Simulation summary

With r2SCAN+SOC, we obtain for LiAlSnS4 (space group I-4) a unit-cell volume of 327.2 Å³ and a number of formula units Z of 2.
Calculations on MnRh4In3 (space group P4/mmm) with r²SCAN yield a cell volume V (Z = 1) of 126.9 Å³.
With SCAN+rVV10, we obtain for CeFeGe3 (space group I4mm) a unit-cell volume (10 atoms) of 174.4 Å³.
Calculations on Fe3Al2Si4 (space group Cmcm) with r²SCAN yield a unit cell volume (Z = 4) of 438.5 Å³ and a volume per atom of 12.18 Å³.
With HSE, we obtain for LuAuOS (space group Cmme) a cell volume V (Z = 4) of 275.5 Å³ and a volume per atom of 17.22 Å³.
With r²SCAN, we obtain for YbCu2 (space group Imma) a conventional cell volume (Z = 4) of 208.2 Å³ and a volume per atom of 17.35 Å³.
Calculations on BaSiO2(OH)2 (space group Fdd2) with GGA-PBE yield a volume of the unit cell of 806.4 Å³ and a number of formula units Z of 8.
With PET-OMat-S+D3(BJ) (machine-learned potential), we obtain for Bi4AsTe4Br (space group C2/m) a unit cell volume (Z = 2) of 640.0 Å³.